Q: What does DFT (r2SCAN) give for Ta3MnFe2 [Cmmm]?
A: The E_above_hull is 44 meV atom⁻¹, the cohesive energy per atom is 6.13 eV per atom, the DOS(EF) is 0.57 per eV per atom, the Sommerfeld parameter γ from the bare DOS at EF is 8.10 mJ/(mol K²), the mass density is 13.78 g cm⁻³ and the energy of formation including the spin-orbit interaction is -0.077 eV per atom.

Q: What does DFT (r2SCAN) give for Sc2S3 [C2/m, monoclinic]?
A: The minimum optical phonon frequency ω_min at the Γ point (imaginary modes negative) is 128.1 cm-1, the mean linear thermal expansivity at room temperature is 10.50 ppm/°C, the Grüneisen parameter at room temperature is 1.119, the heat capacity at constant pressure (300 K) is 112.95 J/(mol K) and the S(298.15 K) is 126.60 J/(mol K).
Experiment gives Sc2S3 (Fddd) a standard entropy of 29.5 cal/(mol K) (298 K).

Task: estimate the r²SCAN+rVV10 result for Ba6PdP2N [P21/c, monoclinic].
Answer: E_above_hull 65 meV atom⁻¹, cohesive energy per atom 3.84 eV per atom, DOS(EF) 0.09 per eV per atom, Sommerfeld parameter γ from the bare DOS at EF 2.1 mJ/(mol K²) and mass density 5.01 g cm⁻³

Task: estimate the DFT (r2SCAN) result for BaAg2As2 [P4/mmm, tetragonal].
Answer: E_above_hull 58 meV atom⁻¹, cohesive energy per atom 3.24 eV per atom, DOS(EF) 0.30 per eV per atom, Sommerfeld parameter γ from the bare DOS at EF 3.50 mJ/(mol K²) and mass density 7.01 g cm⁻³

Task: estimate the DFT (r2SCAN) result for Mg4Zn2Ga [R-3m, rhombohedral].
Answer: E_above_hull 111 meV atom⁻¹, cohesive energy per atom 1.83 eV per atom, DOS(EF) 0.38 per eV per atom, Sommerfeld parameter γ from the bare DOS at EF 6.23 mJ/(mol K²) and mass density 3.60 g cm⁻³

Task: estimate the DFT (r2SCAN) result for Rb2PaO4 [I4/mmm, tetragonal].
Answer: E_above_hull 72 meV atom⁻¹, cohesive energy per atom 5.41 eV per atom, DOS(EF) 0.23 per eV per atom, Sommerfeld parameter γ from the bare DOS at EF 3.78 mJ/(mol K²), mass density 5.62 g cm⁻³ and energy of formation including the spin-orbit interaction -2.704 eV per atom

Task: estimate the DFT (r2SCAN) result for Ag4SiO4 [P42/n, tetragonal].
Answer: S_vib at 50 K 50.4 J/(mol K), S_vib at 100 K 112.5 J/(mol K), S_vib at 200 K 201.6 J/(mol K), S_vib at 298 K 267.3 J/(mol K), S_vib at 600 K 403.2 J/(mol K) and S_vib at 1000 K 512.1 J/(mol K)

Q: What does DFT (r2SCAN) give for Fe2ZrAl [Fm-3m]?
A: The E_above_hull is 170 meV atom⁻¹, the cohesive energy per atom is 4.80 eV per atom, the DOS(EF) is 0.98 per eV per atom, the Sommerfeld parameter γ from the bare DOS at EF is 9.24 mJ/(mol K²) and the mass density is 6.46 g cm⁻³.

Q: What does r²SCAN+rVV10 give for glassy Ge37Te56Se7 (remark: a learned potential made the glass)?
A: The vibrational entropy at room temperature is 5.51 k_B per atom and the E_ZPE is 21.3 meV atom⁻¹.

Q: What does DFT (r2SCAN) give for TiNbMn2 [P4/mmm]?
A: The cohesive energy per atom is 4.45 eV per atom, the DOS(EF) is 0.51 per eV per atom, the Sommerfeld parameter γ from the bare DOS at EF is 4.80 mJ/(mol K²) and the mass density is 7.58 g cm⁻³.

Q: What does DFT (r2SCAN) give for Au8Zn2Sn [C2/m, monoclinic]?
A: The E_above_hull is 32 meV atom⁻¹, the cohesive energy per atom is 3.15 eV per atom, the DOS(EF) is 0.23 per eV per atom, the Sommerfeld parameter γ from the bare DOS at EF is 6.1 mJ/(mol K²), the mass density is 15.66 g cm⁻³ and the energy of formation including the spin-orbit interaction is -0.099 eV per atom.

Q: What does DFT (r2SCAN) give for Ba2MgIn2 [C2/m, monoclinic]?
A: The E_above_hull is 35 meV atom⁻¹, the cohesive energy per atom is 2.58 eV per atom, the DOS(EF) is 0.69 per eV per atom, the Sommerfeld parameter γ from the bare DOS at EF is 8.20 mJ/(mol K²) and the mass density is 4.80 g cm⁻³.